Simulation summary

At the r2SCAN+rVV10 with HSE06 band edges level, V_{H} in C16H16O5S in P-1 (chemical potentials from equilibrium with the compound's decomposition products, position 2i, (x, y, z) = (0.14, 0.72, 0.47)) (remark: From another starting structure this defect rearranged the whole cell, so a lower form exists, its energies are upper limits, and its levels may be wrong) shows a formation energy for E_F in the middle of the band gap of 1.48 eV.

According to r2SCAN with HSE06 band edges, V_{Zn} in ordoñezite (zinc antimonate) (growth conditions most conducive to defect formation) (remark: further charges may be stable) has a formation energy for E_F in the middle of the band gap of 4.03 eV.

At the r2SCAN with HSE06 band edges level, Mg on Lu's site in M'-LuTaO4 in P2/c (in the growth that favours it most) (remark: further charges may be stable) shows a formation energy for E_F in the middle of the band gap of 0.28 eV.

According to r2SCAN with HSE06 band edges, interstitial Si in 21R-SiC in R3m (in the growth that favours it most) (remark: further charges may be stable) has a formation energy for E_F in the middle of the band gap of 7.65 eV.